[rVV10] NbSe2 (niobium selenide) in C2/m: cell volume (6 atoms) = 135.7 Å³
[r2SCANh] ScInO3 (scandium indium oxide) in R3c: conventional cell volume (hexagonal axes, 30 atoms) = 363.9 Å³
[r2SCAN meta-GGA] SrPdTe (strontium palladium telluride) in P-6m2: unit cell volume (Z = 3) = 239.7 Å³, volume per atom = 26.64 Å³
[DFT-LDA] Nb-Co compound NbCo3 in I4/mmm: volume of the unit cell (8 atoms) = 90.81 Å³
[r2SCAN meta-GGA] Zn8TeSe2S5 in P-4: volume of the unit cell = 341.6 Å³, number of atoms in the cell = 16
[r2SCAN+U] RbLi6NpO6 (rubidium lithium neptunium oxide) in R-3m: cell volume (hexagonal axes, 42 atoms) = 464.5 Å³
[GGA-PBEsol] FeRu in P4/nmm: conventional cell volume (8 atoms) = 97.27 Å³
[GGA-PBEsol] PbCdSe2 (lead cadmium selenide) in P3m1: cell volume (12 atoms) = 391.6 Å³
[SOGGA] Zr-Ga compound ZrGa2 in Cmcm: conventional cell volume (Z = 4) = 212.4 Å³, volume per atom = 17.70 Å³
[HSE06 hybrid DFT] CsYS2 (cesium yttrium sulfide) in R3m: volume of the conventional unit cell (hexagonal axes, 12 atoms) = 349.9 Å³, volume per atom = 29.16 Å³
[mBEEF] Zr6CN5 in P-3m1: volume of the conventional unit cell (12 atoms) = 145.4 Å³
[MACE-MPA-0 (machine-learned potential)] Mn2AuAl in P4/mmm: volume of the unit cell (Z = 1) = 59.36 Å³
[r2SCAN meta-GGA] zincblende InN: volume of the conventional unit cell = 125.0 Å³, number of atoms in the cell = 8, volume per atom = 15.62 Å³
[HISS+SOC] V-Mo compound V3Mo in P4/mmm: volume of the conventional unit cell (4 atoms) = 54.13 Å³
[optPBE-vdW] Ru-Co-Al compound Ru2CoAl4 in R-3m: volume of the conventional unit cell (hexagonal axes, Z = 3) = 304.8 Å³
[GGA-PBE] Au4GeSiSb4 in Amm2: conventional cell volume = 490.5 Å³, number of formula units Z = 2